First-principles data

KAuO in I4/mmm by r2SCAN meta-GGA -> energy offset between the first and second valence bands 0.50 eV
orthorhombic barium chloride in Pnma by r²SCAN+rVV10 -> energy offset between the first and second valence bands 0.00 eV
Rb<sub>2</sub>NdErTe<sub>4</sub> in P2/m by r²SCAN+rVV10 -> energy offset between the first and second valence bands 0.00 eV
C<sub>16</sub>H<sub>17</sub>NO<sub>2</sub> in P-1 by r²SCAN+rVV10 -> energy offset between the first and second valence bands 0.00 eV
SrZnPBr in R-3m by r²SCAN+rVV10 -> energy offset between the first and second valence bands 0.00 eV
Y<sub>5</sub>O<sub>4</sub>F<sub>7</sub> in Aea2 by r2SCAN meta-GGA -> energy offset between the first and second valence bands 0.00 eV
La<sub>4</sub>Si<sub>2</sub>O<sub>7</sub>Se<sub>3</sub> in I4<sub>1</sub>/amd by r2SCAN meta-GGA -> energy offset between the first and second valence bands 0.11 eV
Sr4P2O in P21/m by r²SCAN+rVV10 -> energy offset between the first and second valence bands 0.38 eV
KSO3Cl in Pnma by r2SCAN meta-GGA -> energy offset between the first and second valence bands 0.00 eV
C<sub>4</sub>H<sub>7</sub>KO<sub>6</sub> in Cc by r²SCAN+rVV10 -> energy offset between the first and second valence bands 0.00 eV
Sr<sub>3</sub>(BO<sub>3</sub>)<sub>2</sub> (strontium orthoborate) in R-3c by r2SCAN meta-GGA -> energy offset between the first and second valence bands 0.00 eV
NaMgAuTe<sub>2</sub> in P2/c by r²SCAN+rVV10 -> energy offset between the first and second valence bands 0.69 eV
Ho<sub>3</sub>NTe<sub>3</sub> in P2<sub>1</sub>/c by r²SCAN+rVV10 -> energy offset between the first and second valence bands 0.21 eV
Rb2CaMgSb2 in P-4m2 by r²SCAN+rVV10 -> energy offset between the first and second valence bands 0.00 eV
Dy<sub>2</sub>O<sub>2</sub>(SO<sub>4</sub>) (dysprosium oxysulfate) in C2/c by r2SCAN meta-GGA -> energy offset between the first and second valence bands 0.00 eV
CuInHfS<sub>4</sub> in Imma by r2SCAN meta-GGA -> energy offset between the first and second valence bands 0.00 eV